PdS2/ZrSSe vdW heterojunction by HSE06 with r2SCAN's spin-orbit shift -> calculated band gap of ZrSSe 1.38 eV, calculated band gap of PdS2 2.21 eV
WS2 on PtTeS by HSE06 with r2SCAN's spin-orbit shift -> calculated band gap of PtTeS 1.23 eV, calculated band gap of WS2 2.04 eV